Computed values

CdAs₂ (cadmium diarsenide) [I4₁22, #98] by r2SCAN → volume 25 Å³ per atom